With r2SCAN meta-GGA, we obtain for Co2Pt2PdMn2Ni in C2/m a net magnetization of 1.70 μB/atom.
With r2SCAN+rVV10, we obtain for monoclinic copper fluoride CuF₃ in No. 12 (-2.4% equibiaxial strain in (001), other strain components zero) a net magnetization of 0.50 μB/atom.
Calculations on orthorhombic intermetallic La₂Co₂Al in No. 65 with r2SCAN meta-GGA yield a net magnetization of 0.00 μB/atom.
Calculations on orthorhombic titanium manganese cobalt silicide TiMn₂Co₆Si₃ in No. 71 with r2SCAN meta-GGA yield a net magnetization of 1.00 μB/atom.
With HSE06 hybrid DFT, we obtain for Tb7BiO12 in Pa-3 (remark: 4f moments left out) a net magnetization of 0.00 μB/atom.
With r2SCAN meta-GGA, we obtain for rhombohedral Al₂CN₂Ti₅ in No. 160 a net magnetization of 0.00 μB/atom.
Calculations on cubic strontium iridium oxide Sr₂Ir₃O₉ in No. 197 with r2SCAN meta-GGA yield a net magnetization of 0.14 μB/atom.
With r2SCAN meta-GGA, we obtain for monoclinic sodium scandium titanium selenide Na₃ScTi₂Se₆ in No. 12 a net magnetization of 0.00 μB/atom.
With r2SCAN meta-GGA, we obtain for rhombohedral barium gallium oxide Ba₁₂Ga₇O in No. 148 a net magnetization of 0.05 μB/atom.
With r2SCAN meta-GGA, we obtain for hexagonal hafnium chromium boride Hf₂CrB₆ in No. 191 a net magnetization of 0.25 μB/atom.
With r2SCAN meta-GGA, we obtain for Fe2CoNi8 in C2/m a net magnetization of 1.20 μB/atom.
Calculations on tetragonal BH₄Pd₅ in No. 79 with r2SCAN meta-GGA yield a net magnetization of 0.00 μB/atom.